When a cubic HfO$_{2}$(110)/cubic AlSb(110) junction is calculated with r2SCAN+rVV10 with HSE06 band edges, the valence band discontinuity ΔE$_{v}$ (positive if higher in HfO$_{2}$) is -4.10 eV and the conduction band discontinuity ΔE$_{c}$ (positive if higher in HfO$_{2}$) is -0.22 eV. We ran DFT (r2SCAN) on ordered W$_{0.5}$Mo$_{0.5}$N$_{2}$ (space group #1) and found that its heat of formation is -0.4 eV per atom. When VMn$_{2}$Ge (space group #123) (on the lattice of VMn2Si) is calculated with TM, the D(E) averaged from about 0.2 eV below to about 0.2 eV above E$_{F}$ is 0.507 states/eV per atom, the Fermi velocity averaged over the Fermi surface is 2.678 10⁵ m/s, the spin polarization around the Fermi energy is -87.24 % and the highest spin moment of any atom is 0.691 Bohr magnetons. We ran r2SCAN with HSE06 band edges on Fe incorporated on the Mg sublattice (FeMg) in Li$_{2}$MgSi (space group #215) (site 3c at 0 0.5 0.5, in the growth that favours it most) and found that its ΔE$_{f}$(q = +2) with the Fermi energy at the VBM is 1.55 eV, its ΔE$_{f}$(q = +1) with the Fermi energy at the VBM is 0.91 eV, its ΔE$_{f}$(q = 0) with the Fermi energy at the VBM is 1.09 eV and its ΔE$_{f}$(q = -1) with the Fermi energy at the VBM is 1.52 eV. When Pd$_{6}$AlPb (space group #38) is calculated with PET-OMat-S (machine-learned potential), the volume per atom is 16 Å³/atom. We ran r2SCAN+U and HSE06 on FeCrV$_{2}$O$_{8}$ (space group #12) and found that its static dielectric constant is 12. We ran DFT (r2SCAN) on Rb$_{2}$Na$_{2}$HfS$_{4}$ (space group #21) and found that its volume per atom is 33 Å³/atom. We ran DFT (r2SCAN) on Ta$_{2}$Ni$_{3}$Rh (space group #166) and found that its lowest zone-center optical phonon frequency (negative if imaginary) is -26.04 1/cm.